Calculated properties

Ca$_{12}$PdV$_7$O$_{32}$ (P1) by HSE06 → calculated VBM–CBM gap 1.8 eV